First-principles data

At the DFT (r2SCAN) level, tetragonal La2Pt4CuP3 (P-4m2, no. 115) shows an unsigned quadrupole coupling constant (QCC) of Cu of 13.9 MHz and a highest Cu NQR frequency of 6.96 MHz.